DFT results

Calculations on LaZnSi (I-4m2) with r2SCAN meta-GGA yield a reflectance (λ = 450 nm) of 46 %, a reflectance (λ = 550 nm) of 46 %, a reflectance (λ = 633 nm) of 48 % and a reflectance (λ = 650 nm) of 49 %. Calculations on YPt$_{4}$Cu (F-43m) with r2SCAN meta-GGA yield a reflectance (λ = 450 nm) of 64 %, a reflectance (λ = 550 nm) of 59 %, a reflectance (λ = 633 nm) of 55 % and a reflectance (λ = 650 nm) of 54 %. With r2SCAN meta-GGA, we obtain for BaAu3Sn4 (P4/mmm) a reflectance (λ = 450 nm) of 57 %, a reflectance (λ = 550 nm) of 59 %, a reflectance (λ = 633 nm) of 63 % and a reflectance (λ = 650 nm) of 63 %. With r2SCAN meta-GGA, we obtain for BaMgInSn$_{2}$ (I-4m2) a reflectance (λ = 450 nm) of 57 %, a reflectance (λ = 550 nm) of 56 %, a reflectance (λ = 633 nm) of 54 % and a reflectance (λ = 650 nm) of 53 %. Calculations on Ca$_{2}$Au$_{6}$Ge$_{3}$ (P-62m) with r2SCAN meta-GGA yield a reflectance (λ = 450 nm) of 48 %, a reflectance (λ = 550 nm) of 57 %, a reflectance (λ = 633 nm) of 61 % and a reflectance (λ = 650 nm) of 62 %. With r2SCAN meta-GGA, we obtain for V$_{6}$Ge$_{2}$P (P-62m) a reflectance (λ = 450 nm) of 52 %, a reflectance (λ = 550 nm) of 57 %, a reflectance (λ = 633 nm) of 59 % and a reflectance (λ = 650 nm) of 59 %. Calculations on La$_{5}$AsTe$_{4}$ (I4/mmm) with r2SCAN+rVV10 yield a reflectance (λ = 450 nm) of 20 %, a reflectance (λ = 550 nm) of 20 %, a reflectance (λ = 633 nm) of 18 % and a reflectance (λ = 650 nm) of 17 %. Calculations on YRuB$_{2}$ (Pnma) with r2SCAN meta-GGA yield a reflectance (λ = 450 nm) of 42 %, a reflectance (λ = 550 nm) of 51 %, a reflectance (λ = 633 nm) of 52 % and a reflectance (λ = 650 nm) of 52 %. With r2SCAN meta-GGA, we obtain for Ti$_{3}$Ge (Pm-3m) a reflectance (λ = 450 nm) of 53 %, a reflectance (λ = 550 nm) of 51 %, a reflectance (λ = 633 nm) of 49 % and a reflectance (λ = 650 nm) of 48 %. With r2SCAN meta-GGA, we obtain for SrNb$_{6}$Sn$_{6}$ (P6/mmm) a reflectance (λ = 450 nm) of 46 %, a reflectance (λ = 550 nm) of 46 %, a reflectance (λ = 633 nm) of 50 % and a reflectance (λ = 650 nm) of 50 %. With r2SCAN meta-GGA, we obtain for Pt$_{5}$Cu$_{2}$ (C2/c) a reflectance (λ = 450 nm) of 63 %, a reflectance (λ = 550 nm) of 67 %, a reflectance (λ = 633 nm) of 70 % and a reflectance (λ = 650 nm) of 71 %. Calculations on Ca$_{2}$Pt$_{5}$Si$_{2}$ (P4/mmm) with r2SCAN meta-GGA yield a reflectance (λ = 450 nm) of 60 %, a reflectance (λ = 550 nm) of 66 %, a reflectance (λ = 633 nm) of 64 % and a reflectance (λ = 650 nm) of 64 %. Calculations on Hf$_{2}$ZrIr (Cmcm) with r2SCAN meta-GGA yield a reflectance (λ = 450 nm) of 49 %, a reflectance (λ = 550 nm) of 55 %, a reflectance (λ = 633 nm) of 54 % and a reflectance (λ = 650 nm) of 55 %. Calculations on V$_{3}$SiC (Pnma) with r2SCAN meta-GGA yield a reflectance (λ = 450 nm) of 50 %, a reflectance (λ = 550 nm) of 54 %, a reflectance (λ = 633 nm) of 56 % and a reflectance (λ = 650 nm) of 56 %. With r2SCAN meta-GGA, we obtain for Sc2HfAuN (P4/mmm) a reflectance (λ = 450 nm) of 54 %, a reflectance (λ = 550 nm) of 47 %, a reflectance (λ = 633 nm) of 41 % and a reflectance (λ = 650 nm) of 39 %. With r2SCAN meta-GGA, we obtain for O3-NaTiS$_{2}$ a reflectance (λ = 450 nm) of 24 %, a reflectance (λ = 550 nm) of 20 %, a reflectance (λ = 633 nm) of 17 % and a reflectance (λ = 650 nm) of 16 %. With r2SCAN meta-GGA, we obtain for La$_{3}$Ni$_{4}$Sn$_{4}$ (Immm) a reflectance (λ = 450 nm) of 40 %, a reflectance (λ = 550 nm) of 42 %, a reflectance (λ = 633 nm) of 43 % and a reflectance (λ = 650 nm) of 44 %. With r2SCAN meta-GGA, we obtain for UNiGa (P-62m) a reflectance (λ = 450 nm) of 53 %, a reflectance (λ = 550 nm) of 55 %, a reflectance (λ = 633 nm) of 58 % and a reflectance (λ = 650 nm) of 57 %. With r2SCAN meta-GGA, we obtain for RhIrCuSn (F-43m) a reflectance (λ = 450 nm) of 44 %, a reflectance (λ = 550 nm) of 52 %, a reflectance (λ = 633 nm) of 54 % and a reflectance (λ = 650 nm) of 55 %. Calculations on Ca$_{2}$Al$_{3}$Sn (R-3m) with r2SCAN meta-GGA yield a reflectance (λ = 450 nm) of 55 %, a reflectance (λ = 550 nm) of 58 %, a reflectance (λ = 633 nm) of 62 % and a reflectance (λ = 650 nm) of 62 %. With r2SCAN meta-GGA, we obtain for GdPb3 (Pm-3m) a reflectance (λ = 450 nm) of 67 %, a reflectance (λ = 550 nm) of 69 %, a reflectance (λ = 633 nm) of 73 % and a reflectance (λ = 650 nm) of 74 %. With r2SCAN meta-GGA, we obtain for LiPdIn$_{2}$ (Fm-3m) a reflectance (λ = 450 nm) of 68 %, a reflectance (λ = 550 nm) of 59 %, a reflectance (λ = 633 nm) of 53 % and a reflectance (λ = 650 nm) of 51 %. Calculations on BaAu9Zn3 (C2/m) with r2SCAN meta-GGA yield a reflectance (λ = 450 nm) of 62 %, a reflectance (λ = 550 nm) of 72 %, a reflectance (λ = 633 nm) of 75 % and a reflectance (λ = 650 nm) of 75 %. Calculations on Sc$_{5}$O$_{5}$N (C2/m) with r2SCAN meta-GGA yield a reflectance (λ = 450 nm) of 3 %, a reflectance (λ = 550 nm) of 38 %, a reflectance (λ = 633 nm) of 57 % and a reflectance (λ = 650 nm) of 59 %. With r2SCAN meta-GGA, we obtain for Cu$_{3}$SeS$_{2}$ (Cmcm) a reflectance (λ = 450 nm) of 29 %, a reflectance (λ = 550 nm) of 22 %, a reflectance (λ = 633 nm) of 16 % and a reflectance (λ = 650 nm) of 15 %. With r2SCAN meta-GGA, we obtain for Ti$_{3}$Ir$_{2}$Sn$_{3}$ (P-62m) a reflectance (λ = 450 nm) of 50 %, a reflectance (λ = 550 nm) of 56 %, a reflectance (λ = 633 nm) of 57 % and a reflectance (λ = 650 nm) of 58 %. Calculations on LaSi$_{2}$ (C2/m) with r2SCAN meta-GGA yield a reflectance (λ = 450 nm) of 45 %, a reflectance (λ = 550 nm) of 47 %, a reflectance (λ = 633 nm) of 46 % and a reflectance (λ = 650 nm) of 46 %. With r2SCAN meta-GGA, we obtain for NdAsS (Pnma) a reflectance (λ = 450 nm) of 37 %, a reflectance (λ = 550 nm) of 43 %, a reflectance (λ = 633 nm) of 41 % and a reflectance (λ = 650 nm) of 40 %. With r2SCAN meta-GGA, we obtain for Y$_{2}$PdGe$_{6}$ (Amm2) a reflectance (λ = 450 nm) of 56 %, a reflectance (λ = 550 nm) of 59 %, a reflectance (λ = 633 nm) of 61 % and a reflectance (λ = 650 nm) of 61 %. Calculations on Pd4CuAl (C2/m) with r2SCAN meta-GGA yield a reflectance (λ = 450 nm) of 53 %, a reflectance (λ = 550 nm) of 60 %, a reflectance (λ = 633 nm) of 63 % and a reflectance (λ = 650 nm) of 64 %. Calculations on Ca2CuAu2 (Immm) with r2SCAN meta-GGA yield a reflectance (λ = 450 nm) of 48 %, a reflectance (λ = 550 nm) of 64 %, a reflectance (λ = 633 nm) of 71 % and a reflectance (λ = 650 nm) of 72 %. Calculations on La$_{2}$PtGe$_{2}$ (C2/m) with r2SCAN meta-GGA yield a reflectance (λ = 450 nm) of 41 %, a reflectance (λ = 550 nm) of 47 %, a reflectance (λ = 633 nm) of 47 % and a reflectance (λ = 650 nm) of 47 %.